First-principles data

formula, symmetry, method, result
LiInSi2N4, I-4, r2SCAN, total spin moment per formula unit 0.00 μB
nickel cyanamide (NiCN2), "P-6m2, no. 187", optPBE-vdW, magnetic moment per formula unit 0.00 μB